Simulation summary

1. BiMnO5P (No. 2): r2SCAN+U elastic constant (C24) 5.4 GPa, elastic constant (C25) 8.2 GPa, elastic constant (C26) 5.1 GPa, elastic constant (C34) 1.1 GPa, elastic constant (C35) -18.7 GPa, elastic constant (C36) 15.5 GPa
2. FePtAl intermetallic (No. 63): r2SCAN with spin–orbit coupling orbital moments (spins along b, Pt) 0.017 μB, orbital moments (spins along b, Al) 0.001 μB, orbital moments (spins along a, Pt) 0.025 μB
3. nickel chromium tungsten oxide Ni2CrWO8 (No. 51), (201) surface plane: r2SCAN (remark: may be polar) surface energy 0.74 J/m2
4. corundum (Al2O3), Ge_{Al}-Zn_{Al}: HSE06 (remark: some electrons of Ge_Al–Zn_Al(-4) may be the host's own; Ge_Al–Zn_Al(-4) may not be converged) metastable transition level above valence band (-3/-4) 8.07 eV, metastable transition level below conduction band (-3/-4) 0.04 eV
5. Rh2ZnGa (P4/mmm): r2SCAN reflectance (450 nm) 50 %, reflectance (550 nm) 50 %, reflectance (633 nm) 49 %, reflectance (650 nm) 49 %
6. CrMnRuSb (F-43m): r2SCAN calculated band gap with spin-orbit coupling 0.00 eV
7. cesium rubidium iron fluoride Cs2RbFeF6 (No. 225): r2SCAN largest spin moment on one atom 4.264 μB
8. CuGePTe (No. 160): SevenNet-0 (machine-learned potential) lowest optical phonon at the zone centre (negative if imaginary) 33.96 cm⁻¹
9. Ca3Ta2O8 (Cmce): r2SCAN electron mass (along a) 0.50 m_e, electron mass (along b) 0.53 m_e, electron mass (along c) 0.61 m_e
10. Mg2Ga3Al3 intermetallic (No. 47): r2SCAN colour CIELAB (L*) 94, colour CIELAB (a*) -1, colour CIELAB (b*) -1, colour CIELAB (C*) 1
11. Fe3Ni4Zn intermetallic (No. 47): r2SCAN volume 11.3 Å³/atom
12. Cs2LiRh3F12 (R-3m): r2SCAN bulk modulus 48 GPa